Formula & Symmetry & Functional & Result \\
\hline
Y₂TiMoO₈ & #82 & r2SCAN & magnitude of C$_{Q}$(Mo) 5.46 MHz; maximum molybdenum nuclear quadrupole resonance (NQR) frequency 1.64 MHz \\
K$_{2}$GeBr$_{4}$ & Fdd2 & r²SCAN+rVV10 & magnitude of C$_{Q}$(Ge) 38.7 MHz; maximum germanium nuclear quadrupole resonance (NQR) frequency 6.24 MHz \\
RbK₂GdNb₂O₈ & P3̄m1 & r2SCAN & magnitude of C$_{Q}$(K) 2.52 MHz; maximum potassium nuclear quadrupole resonance (NQR) frequency 1.26 MHz; electric field gradient V$_{zz}$ at Gd -7.04 ×10²¹ V/m²; asymmetry parameter of the electric field gradient at Gd 0.00; magnitude of C$_{Q}$(Gd) 216 MHz; maximum gadolinium nuclear quadrupole resonance (NQR) frequency 108 MHz \\
Zr$_{6}$PdZn & I4/mmm & r2SCAN & magnitude of C$_{Q}$(Zn) 12.4 MHz; maximum zinc nuclear quadrupole resonance (NQR) frequency 3.71 MHz \\
HfZrZn & Fmmm & r2SCAN & magnitude of C$_{Q}$(Zr) 29.8 MHz; maximum zirconium nuclear quadrupole resonance (NQR) frequency 7.87 MHz; electric field gradient V$_{zz}$ at Zn 4.93 ×10²¹ V/m²; asymmetry parameter of the electric field gradient at Zn 0.16; magnitude of C$_{Q}$(Zn) 14.5 MHz; maximum zinc nuclear quadrupole resonance (NQR) frequency 4.34 MHz \\
Sr$_{2}$ScGeSe$_{5}$ & Cmc2$_{1}$ & r²SCAN+rVV10 & magnitude of C$_{Q}$(Ge) 35.9 MHz; maximum germanium nuclear quadrupole resonance (NQR) frequency 5.61 MHz \\
CsNaZrTe$_{3}$ & Cmcm & r²SCAN+rVV10 & magnitude of C$_{Q}$(Na) 0.563 MHz; maximum sodium nuclear quadrupole resonance (NQR) frequency 0.282 MHz; electric field gradient V$_{zz}$ at Zr 3.11 ×10²¹ V/m²; asymmetry parameter of the electric field gradient at Zr 0.69; magnitude of C$_{Q}$(Zr) 13.2 MHz; maximum zirconium nuclear quadrupole resonance (NQR) frequency 3.68 MHz \\
BaSr$_{2}$Zn & P4mm & r2SCAN & magnitude of C$_{Q}$(Zn) 2.09 MHz; maximum zinc nuclear quadrupole resonance (NQR) frequency 0.628 MHz \\
Sr$_{2}$ZnBiSb & Cmc2$_{1}$ & r²SCAN+rVV10 & magnitude of C$_{Q}$(Bi) 397 MHz; maximum bismuth nuclear quadrupole resonance (NQR) frequency 64.4 MHz; electric field gradient V$_{zz}$ at Sb 18.8 ×10²¹ V/m²; asymmetry parameter of the electric field gradient at Sb 1; magnitude of C$_{Q}$(Sb) 247 MHz; maximum antimony nuclear quadrupole resonance (NQR) frequency 65.4 MHz \\
KBeMnSe$_{3}$ & Cmcm & r2SCAN & magnitude of C$_{Q}$(Be) 0.142 MHz; maximum beryllium nuclear quadrupole resonance (NQR) frequency 0.074 MHz; electric field gradient V$_{zz}$ at Mn 1.72 ×10²¹ V/m²; asymmetry parameter of the electric field gradient at Mn 0.04; magnitude of C$_{Q}$(Mn) 13.7 MHz; maximum manganese nuclear quadrupole resonance (NQR) frequency 4.12 MHz \\
Rb4IrSbCl12 & P4/mmm & r²SCAN+rVV10 & magnitude of C$_{Q}$(Sb) 12.0 MHz; maximum antimony nuclear quadrupole resonance (NQR) frequency 3.61 MHz \\
Sr2Cu(HSeO3)2(SeO3)2 & P-1 & r²SCAN+U & magnitude of C$_{Q}$(Cu) 48.3 MHz; maximum copper nuclear quadrupole resonance (NQR) frequency 24.2 MHz; electric field gradient V$_{zz}$ at H 3.37 ×10²¹ V/m²; asymmetry parameter of the electric field gradient at H 0.12; magnitude of C$_{Q}$(H) 0.233 MHz; maximum hydrogen nuclear quadrupole resonance (NQR) frequency 0.182 MHz \\
SrCa$_{4}$Cu$_{2}$N$_{4}$ & P4/ncc & r2SCAN & magnitude of C$_{Q}$(Ca) 4.73 MHz; maximum calcium nuclear quadrupole resonance (NQR) frequency 0.997 MHz; electric field gradient V$_{zz}$ at Cu -13.2 ×10²¹ V/m²; asymmetry parameter of the electric field gradient at Cu 0.15; magnitude of C$_{Q}$(Cu) 70.0 MHz; maximum copper nuclear quadrupole resonance (NQR) frequency 35.1 MHz \\
BaNiSn & P21/c & r2SCAN & magnitude of C$_{Q}$(Ni) 10.9 MHz; maximum nickel nuclear quadrupole resonance (NQR) frequency 6.06 MHz; electric field gradient V$_{zz}$ at Sn 16.1 ×10²¹ V/m²; asymmetry parameter of the electric field gradient at Sn 0.95 \\
La2Ta2O7F2 & C2/m & r2SCAN & magnitude of C$_{Q}$(Ta) 1155 MHz; maximum tantalum nuclear quadrupole resonance (NQR) frequency 245 MHz; electric field gradient V$_{zz}$ at F -2.07 ×10²¹ V/m²; asymmetry parameter of the electric field gradient at F 0.49 \\
ordered Sr$_{0.5}$Ca$_{0.5}$Ni$_{5}$ & Pmmm & r2SCAN & magnitude of C$_{Q}$(Ca) 2.41 MHz; maximum calcium nuclear quadrupole resonance (NQR) frequency 0.517 MHz \\
SrCu2In3 & Cmcm & r2SCAN & magnitude of C$_{Q}$(Cu) 7.70 MHz; maximum copper nuclear quadrupole resonance (NQR) frequency 3.95 MHz \\
Pd$_{3}$Bi$_{2}$As$_{2}$ & P2$_{1}$/c & r2SCAN & magnitude of C$_{Q}$(As) 90.6 MHz; maximum arsenic nuclear quadrupole resonance (NQR) frequency 46.6 MHz \\
AcBeGeH & P3m1 & r2SCAN & magnitude of C$_{Q}$(H) 0.032 MHz; maximum hydrogen nuclear quadrupole resonance (NQR) frequency 0.024 MHz \\
ZrTa$_{2}$AlC$_{2}$ & P6$_{3}$/mmc & r2SCAN & magnitude of C$_{Q}$(Ta) 763 MHz; maximum tantalum nuclear quadrupole resonance (NQR) frequency 164 MHz; electric field gradient V$_{zz}$ at Al -4.09 ×10²¹ V/m²; asymmetry parameter of the electric field gradient at Al 0.00; magnitude of C$_{Q}$(Al) 14.5 MHz; maximum aluminum nuclear quadrupole resonance (NQR) frequency 4.35 MHz \\
La$_{2}$ZnTi$_{3}$O$_{10}$ & I$\bar{4}$m2 & r2SCAN & magnitude of C$_{Q}$(Zn) 26.4 MHz; maximum zinc nuclear quadrupole resonance (NQR) frequency 7.91 MHz \\
LaSc2MgCu4 & R-3m & r2SCAN & magnitude of C$_{Q}$(Sc) 26.5 MHz; maximum scandium nuclear quadrupole resonance (NQR) frequency 5.68 MHz; electric field gradient V$_{zz}$ at Mg -0.16 ×10²¹ V/m²; asymmetry parameter of the electric field gradient at Mg 0.00; magnitude of C$_{Q}$(Mg) 0.749 MHz; maximum magnesium nuclear quadrupole resonance (NQR) frequency 0.225 MHz \\
YbZnGaAl2 & I4mm & r2SCAN & magnitude of C$_{Q}$(Ga) 9.08 MHz; maximum gallium nuclear quadrupole resonance (NQR) frequency 4.54 MHz; electric field gradient V$_{zz}$ at Al -1.30 ×10²¹ V/m²; asymmetry parameter of the electric field gradient at Al 0.39; magnitude of C$_{Q}$(Al) 4.62 MHz; maximum aluminum nuclear quadrupole resonance (NQR) frequency 1.35 MHz \\
RbNb$_{3}$VCl$_{11}$ & Pnma & r²SCAN+U & magnitude of C$_{Q}$(V) 0.792 MHz; maximum vanadium nuclear quadrupole resonance (NQR) frequency 0.169 MHz \\